WMoSe4 (space group Pm) by r2SCAN+rVV10 -> magnetic moment 0.00 μB per formula unit